Li2TaVO6 (P4/m) by MS2 → cell volume V 103.9 Å³, number of formula units Z 1